DFT results

Al (P6/mmm)
functional: r²SCAN+rVV10
cell volume V: 49.29 Å³
number of atoms in the cell: 3

HfO$_{2}$ (hafnium oxide) (Pnma, orthorhombic)
functional: PET-OMat-S+D3(BJ) (machine-learned potential)
unit cell volume (12 atoms): 138.1 Å³

SnAlZn$_{2}$Ca (F222, orthorhombic)
functional: SG4
unit cell volume: 408.9 Å³
number of atoms in the cell: 20

anti-CdCl2-type diyttrium carbide
functional: rVV10
conventional cell volume (hexagonal axes, 9 atoms): 208.2 Å³
volume per atom: 23.13 Å³